LiF(110) covered by K(110) / r2SCAN+rVV10 with HSE06 band edges / electron injection barrier: 3.78 eV
A-type La2O3, vacancy–strontium defect pair (VO–SrLa) / HSE06 (remark: shallow levels aren't counted) / q_max (most positive stable charge): 1 e / q_min (most negative stable charge): -3 e
Ni3Au2Bi (P-6m2, hexagonal) / optB88-vdW / atomic volume: 17.4 Å³/atom
Fe5Al3 (Cmmm, orthorhombic) / HSE06 (remark: doubtful: the cells may be in different spin or electronic states, so their differences needn't come from the stated change) / D(E) averaged from about 0.2 eV below to about 0.2 eV above EF: 0.296 states/eV per atom / DOS spin polarization near EF: -20.02 % / maximum local spin moment: 2.916 μ_B
MgRh3Al2 (P-3m1, trigonal) / r2SCAN (remark: metallic, and in good metals electrons carry most of the heat) / Pugh ratio (K/G): 1.70 / longitudinal sound velocity vL: 6.47 km s⁻¹ / transverse sound velocity: 3.71 km s⁻¹ / average sound velocity: 4.12 km s⁻¹ / Debye temperature: 515 K / glass limit of κ_lat: 1.4 W/(m K)
EuTl3 (P63/mmc) / r2SCAN / plasma energy ħω_p: 4.20 eV / root mean square (RMS) electron velocity on the Fermi surface: 5.44 ×10⁵ m/s / resistivity–mean free path product (ρλ): 16.6 ×10⁻¹⁶ Ω m² / lowest plasma frequency ωp: 3.99 eV / maximum Drude plasma frequency: 4.58 eV / figure of merit ρλ along the optimal transport axis: 13.2 ×10⁻¹⁶ Ω m²
BiCuS2 (Pnma) / r2SCAN+rVV10 / energy above hull (E_hull): 0.0 meV atom⁻¹ / E_coh per atom: 3.58 eV atom⁻¹ / ρ: 6.48 g/cm^3 / spin-orbit-corrected formation energy per atom: -0.313 eV atom⁻¹; vs lab value: density = 6.38 g/cm³ (emplectite), formation enthalpy = -138.2 kJ/mol (298 K, EMF)
Ni7Ge4 (Imm2), (103) surface, ending in Ni7Ge3 over Ge / r2SCAN / WF: 4.90 eV
Y(CN2)F (P21/m) / r2SCAN shifted to the HSE06 gap / refractive index at 589 nm at 22° to the c axis: 1.75 / index of refraction for b-polarized light (589 nm): 1.81 / principal refractive index at 589 nm (15° from a): 2.40
RuCuGa2 (Fm-3m, cubic) / PBEsol / C44: 77.62 GPa / ν_VRH: 0.431
Zn2NiMn3O8 (C2/m, monoclinic) / r2SCAN+U shifted to the HSE06 gap / static refractive index n(0): 2.31 / ion-clamped dielectric constant: 5.33 / 589 nm refractive index: 2.49 / static electronic birefringence: 0.080 / refractive-index anisotropy at 589 nm: 0.067 / photon energy hν at the 1 per micron onset of direct absorption: 1.84 eV
Sc4SeS5 (C2/m), interstitial S, in the growth that favours it most / r2SCAN with HSE06 band edges (remark: further charges may be stable) / formation energy E_f of the defect with charge 0 for a Fermi level at the top of the valence band: 1.34 eV
CaPt3B (P-31m, trigonal), neutral boron self-interstitial (B_i), relative to the pure elements, supercell of 30 atoms / HSE06 (remark: doubtful: it includes the strain energy of another functional's geometry) / E_form: 0.43 eV
LiLuSn (P6_3mc, hexagonal) / r2SCAN / worst-axis ρ0λ: 60.6 ×10⁻¹⁶ Ω m²
Rh4Sn3Te (Pm, monoclinic) / r2SCAN / N(EF): 0.22 per eV per atom
Fe3Rh4Zn (R-3m, rhombohedral) / r2SCAN with spin–orbit coupling / μ₀M_spin: 1.50 T
BaAg2SnSe4 (I222, orthorhombic) / r2SCAN with spin–orbit coupling (remark: The undoped crystal's own electrons and holes change the coefficient by 10 μV/K or more up to 10¹⁸ per cm³ at 600 K and up to 10¹⁹ at 900 K, and the second set's often at heavier doping and lower temperature too. Those values hang on the gap, and on giving electrons and holes the same relaxation time. r2SCAN usually makes a gap too narrow. HSE06 gives these bands a gap of 0.88 eV) / undoped thermopower S at 300 K with relaxation time inversely proportional to the DOS: -283 μV K⁻¹ / undoped thermopower S at 600 K with relaxation time inversely proportional to the DOS: -123 μV K⁻¹ / undoped thermopower S at 900 K with relaxation time inversely proportional to the DOS: -17 μV K⁻¹
YNbRh2Sb2 (Pmn2_1, orthorhombic) / r2SCAN / stiffness coefficient c44: 59.3 GPa / stiffness coefficient c55: 62.3 GPa / stiffness coefficient c66: 58.1 GPa
junction between β-Al0.25In0.25Ga1.5O3 and β-Ga1.75In0.25O3, strained to β-Ga2O3 (−201) / a dielectric-dependent hybrid with spin–orbit coupling / conduction band offset of β-Ga1.75In0.25O3 with respect to β-Al0.25In0.25Ga1.5O3: -0.155 eV / calculated band gap of β-Al0.25In0.25Ga1.5O3: 5.051 eV / calculated band gap of β-Ga1.75In0.25O3: 4.871 eV
La3Ni2Si3 (Cmcm, orthorhombic) / r2SCAN / atomic volume: 21.9 Å³/atom
Y4Fe4In (C2/m, monoclinic) / r2SCAN / shortest Fe–Fe distance: 2.32 angstrom / NN Fe–In separation: 2.72 angstrom / NN Y–Fe separation: 2.99 angstrom
ordered InSb0.5P0.5 (I-42d, tetragonal), (110) surface plane, top layer In, then SbP / r2SCAN+rVV10 / γ_surf: 0.67 J m-2
Ru2RhGa3 (Cmmm, orthorhombic) / r2SCAN / E_form: -0.49 eV atom⁻¹
tetragonal double perovskite Sr2CdWO6 (I4/m) / r2SCAN / ρ: 6.91 g/cm^3